DFT results

At the PBEsol+U level, Ni3Cr2O8 (C2221) shows a highest polar longitudinal frequency of 878 cm-1.

At the r²SCAN and HSE06 level, Gd2Ti2O7 (Cmc21) shows a highest polar longitudinal frequency of 889 cm-1.

At the r2SCAN meta-GGA level, the silver aluminum sulfide AgAl5S8 (F-43m, no. 216) shows a highest polar longitudinal frequency of 482 cm-1.

At the r²SCAN and r²SCAN+rVV10 level, the barium strontium calcium sulfide BaSr2CaS4 (P2/m, no. 10) shows a highest polar longitudinal frequency of 303 cm-1.

According to r²SCAN and r²SCAN+rVV10, Cs2UO2Cl4 (C2/m, no. 12) has a highest polar longitudinal frequency of 938 cm-1.

According to r2SCAN meta-GGA, colquiriite-type LiSrAlF6 has a highest polar longitudinal frequency of 709 cm-1.

According to r²SCAN and r²SCAN+rVV10, Ag2ZnGeTe4 (I-4, no. 82) has a highest polar longitudinal frequency of 223 cm-1.

At the r²SCAN and r²SCAN+rVV10 level, PtSe2O5 (C2/c, no. 15) shows a highest polar longitudinal frequency of 817 cm-1.

According to PBEsol+U, the lanthanum magnesium iridium oxide La2MgIrO6 (R-3, no. 148) has a highest polar longitudinal frequency of 690 cm-1.

At the r2SCAN meta-GGA level, SrSeO3 (P21/m, no. 11) shows a highest polar longitudinal frequency of 823 cm-1.

According to r²SCAN+U, the magnesium nickel fluoride MgNiF6 (R-3, no. 148) has a highest polar longitudinal frequency of 715 cm-1.

At the r²SCAN and PBEsol+U level, the silver chromium hafnium sulfide AgCrHfS4 (Cm, no. 8) shows a highest polar longitudinal frequency of 360 cm-1.